Within HSE06, V2SrO6(010) surface (Pnma, No. 62) (top layer V2SrO6, then V2SrO6, from the bulk band edges) is found to have a surface ionization potential of 7.93 eV.

AuZrSb2 (Amm2, No. 38) was studied in r2SCAN, where its DOS at the Fermi level equals 0.59 per eV per atom.

Within r2SCAN, Rh5Gd (P6/mmm, No. 191) is found to have a gadolinium site moment of 7.04 μ_B.

Within r2SCAN+rVV10, amorphous Ta58Si19Ti16Hf7 oxide (remark: a learned potential made the glass; this method failed its lab check; its conductivities tend to be low) is found to have a vibrational thermal conductivity at 100 K in the Allen–Feldman model of 0.355 W/m-K, a vibrational thermal conductivity at 150 K in the Allen–Feldman model of 0.480 W/m-K, a vibrational thermal conductivity at 200 K in the Allen–Feldman model of 0.571 W/m-K, a vibrational thermal conductivity at 250 K in the Allen–Feldman model of 0.640 W/m-K, a vibrational thermal conductivity at 400 K in the Allen–Feldman model of 0.763 W/m-K and a vibrational thermal conductivity at 500 K in the Allen–Feldman model of 0.806 W/m-K.

Within HSE06, an isolated sheet of CoCr3Te8 (C2/m, No. 12) (1 layer) is found to have a net magnetic moment μ of 0.70 μB/atom.

Within r2SCAN, rock-salt TiC (at 600 K) is found to have a median mean free path of heat carriers of 23 nm, a median group speed of heat-conducting phonon modes of 5.0 km s⁻¹ and a thermal-conductivity-weighted median phonon lifetime of 4.4 ps.

chalcopyrite CuBSe2 (-3% uniaxial strain along [001]) was studied in PBEsol (remark: without LO-TO splitting), where its highest optical phonon frequency at Γ equals 594 1/cm.

Y2ScAs3 (I4/mmm) was studied in HSE06, where its theoretical energy gap equals 0.00 eV.

Within r2SCAN + SOC, electron carriers in Cd2BiAg3O6 (C2/m, No. 12) (remark: The undoped crystal's own electrons and holes change the coefficient by 10 μV/K or more up to 10¹⁹ per cm³ at 300 K, up to 10²⁰ at 600 K and up to 10²⁰ at 900 K, and the second set's often at heavier doping and lower temperature too. Those values, of which some even have their sign reversed, hang on the overlap, and on giving electrons and holes the same relaxation time. r2SCAN can close a real gap. HSE06 gives these bands a gap of 0.76 eV) is found to have a maximum power factor per unit relaxation time (PF/τ) at 300 K of 1.6 ×10¹⁰ W/(m K² s), a maximum power factor per unit relaxation time (PF/τ) at 600 K of 4.4 ×10¹⁰ W/(m K² s) and a maximum power factor per unit relaxation time (PF/τ) at 900 K of 7.9 ×10¹⁰ W/(m K² s).

K2VO8P2 (P4bm, No. 100) was studied in r2SCAN+U, where its formation energy relative to the convex hull equals 2 meV per atom and its crystal density equals 2.85 g cm⁻³.

Within r2SCAN, AlEr2 (Pnma, No. 62) is found to have a reflectivity (450 nm) of 48 %, a reflectivity (550 nm) of 53 %, a reflectivity (633 nm) of 52 % and a reflectivity (650 nm) of 53 %.

Within r2SCAN, SrPdAsO6 (P312) is found to have a mean vibrational frequency of 371 1/cm, a θD (from mean phonon frequency) of 712 K, a largest frequency gap in the phonon band structure of 92 1/cm, a zero-point energy correction of 69.0 meV per atom and an isochoric specific heat capacity (298 K) of 0.460 J/g·K.

Within r2SCAN+rVV10, C7H8N6O2S (P-1, No. 2) is found to have a mean atoms-in-molecules (AIM) charge on C of 0.61 e, a mean atoms-in-molecules (AIM) charge on H of 0.21 e, a mean atoms-in-molecules (AIM) charge on O of -0.51 e, a mean atoms-in-molecules (AIM) charge on N of -0.86 e and a mean atoms-in-molecules (AIM) charge on S of 0.25 e.

Ga5La3O12 (Ia-3d, No. 230) (at 600 K) was studied in r2SCAN, where its phonon thermal conductivity of the isotopically pure crystal equals 3.7 W/m-K, its volumetric heat capacity at constant volume equals 3.05 MJ/(m³ K), its Cv-weighted anharmonic phonon linewidth as % of frequency equals 4.2 and its third-order force as a percentage of the second-order force for classical thermal displacements equals 22.

Within r2SCAN + SOC, p-type carriers in Mg4GeSi (P4/mmm, No. 123) (remark: The undoped crystal's own electrons and holes change the coefficient by 10 μV/K or more up to 10¹⁹ per cm³ at 600 K and up to 10²⁰ at 900 K, and the second set's often at heavier doping and lower temperature too. Those values hang on the gap, and on giving electrons and holes the same relaxation time. r2SCAN usually makes a gap too narrow. HSE06 gives these bands a gap of 0.39 eV) is found to have a thermopower at 300 K for a doping level of 1e+18 cm⁻³ of 533 uV/K, a thermopower at 300 K for a doping level of 1e+19 cm⁻³ of 342 uV/K, a thermopower at 300 K for a doping level of 1e+20 cm⁻³ of 166 uV/K and a thermopower at 300 K for a doping level of 1e+21 cm⁻³ of 47 uV/K.

Within r2SCAN, Al4Mg8La (I4/mmm, No. 139) is found to have an ε″ (interband, 3 eV) of 9.6 and an ε″ (interband, 5 eV) of 2.6.

Within r2SCAN+rVV10, Pr2O2Te(101)/GaAs(111)B, fit 2 is found to have a work of interfacial separation of 1.25 J m-2, a minimum atom–atom distance between film and substrate of 1.89 Å and a potential step due to the interface dipole of -3.06 eV.

Within r2SCAN, PdMg5 (Cmmm, No. 65) is found to have a number of electrons per f.u. not assigned to any atom of 0.20.

C15H11ClN2O3 (P-1, No. 2) was studied in HSE06, where its theoretical energy gap equals 4.29 eV.

The (111) facet of thortveitite (Sc2Si2O7) (top layer O, then ScO) was studied in r2SCAN, where its Δz of surface O (positive away from the slab center) equals -0.20 Å.

Ni4GeSi3(001) surface (Pm, No. 6) (top layer Si, then Ni, Ni, Si and Si) was studied in r2SCAN, where its workfunction equals 4.51 eV.

Within r2SCAN with HSE06 band edges, a Cr-on-Mg substitution in TiMg4N4 (P-1, No. 2) (site 2i at 0.25 0.74 0.5) is found to have a triple donor level (3+/2+) above Ev of 0.21 eV, a triple donor level (3+/2+) below Ec of 2.57 eV, a double donor level (2+/1+) above Ev of 1.39 eV, a double donor level (2+/1+) below Ec of 1.39 eV, a donor level (1+/0) above Ev of 2.32 eV and a donor level (1+/0) below Ec of 0.46 eV.

Within r2SCAN, CsSm(SeO3)2 (C2/c) is found to have a heat of formation of -1.90 eV per atom.

CdP4 (P21/c, No. 14) was studied in AMSET without the carriers' screening of phonons (r2SCAN's bands fitted to HSE06's, with spin-orbit coupling), where its Fröhlich scattering fraction for holes in the impurity-free crystal at 600 K equals 96 %, its thermoelectric power factor (PF) anisotropy ratio, best/worst axis, with hole doping optimized for the best axis (AMSET, T = 600 K) equals 2.0, its maximum p-type power factor along the best axis at 600 K from AMSET equals 31.5 μW/(cm K²), its AMSET electrical conductivity at 600 K for a hole concentration of 10¹⁹ cm⁻³ equals 58 S/cm and its hole mobility at p = 10¹⁹ cm⁻³ and 600 K (AMSET) equals 36 cm2/V·s.

In2Ir2RhMgY3 (Amm2, No. 38) was studied in r2SCAN, where its elastic shear modulus equals 34.7 GPa, its Young modulus equals 94.0 GPa, its Poisson ratio equals 0.35, its crystal density equals 8.87 g cm⁻³, its hydrostatic bulk modulus equals 107 GPa and its A^U equals 0.66.

PbBr2(100)/BaSnO3(100) was studied in r2SCAN+rVV10, where its work of interfacial separation equals 0.891 J m-2, its minimum atom–atom distance between film and substrate equals 2.46 Å and its potential step due to the interface dipole equals 1.38 eV.

Within BEEF-vdW, α-CO (P213) is found to have a ν_VRH of 0.385.

Within r2SCAN+rVV10, monolayer GeS on PdTe2 is found to have an unrelaxed work of separation W_sep of 0.354 J m-2, an interfacial spacing of 3.15 Å, a contact work function of 4.79 eV and a change in E_vac after adding the 2D layer of -0.160 eV.

Within PBEsol, GaB3As4 (P-3m1, No. 164) is found to have an atomic volume of 15.9 Å^3/atom.

Gd2Co7-type Ni7La2 was studied in r2SCAN, where its C11 equals 197 GPa, its C12 equals 114 GPa, its C13 equals 86.3 GPa, its C33 equals 211 GPa, its C44 equals 46.9 GPa and its C14 equals 6.1 GPa.

Within r2SCAN, Au8ZnAl2 (C2/m) is found to have an unscreened Drude plasma energy of 5.88 eV, a minimum unscreened plasma energy over polarizations of 5.58 eV, a −ε1/ε2 at 633 nm of 0.83, a percentage of solar radiation absorbed by an opaque slab of 27 %, a VLT (10 nm film) of 20 % and an energy width ΔE of the hyperbolic window of 0.00 eV.

CuC2S2O6F6 (P-1, No. 2) was studied in r2SCAN+rVV10, where its mean Cu on-site force constant equals 193 N/m, its mean C on-site force constant equals 765 N/m, its mean S on-site force constant equals 1207 N/m, its mean O on-site force constant equals 383 N/m and its mean F on-site force constant equals 283 N/m.